DFT results

crystal; space group; theory; unit cell volume [Å³]; number of atoms in the cell
O24 Si1 Sr23; No. 8; r²SCAN; 1655; 96